Calculated properties

Crystal; Symmetry; Functional; Density [g/cm^3]; Energy relative to competing phases [meV per atom]; Cohesive energy [eV/atom]
orthorhombic perovskite bismuth indate; Pna21, no. 33; DFT-r2SCAN; 8.73; 29; 4.18